Simulation summary

[PET-OMat corrected by r2SCAN, by thermodynamic integration] O7 Pr2 Sc2 Sr1 [I4/mmm, #139]: ΔH_fus (DFT-corrected potential) = 264 kJ/mol, volume change on melting (DFT-corrected potential) = 10.7 %, melting temperature = 2111 K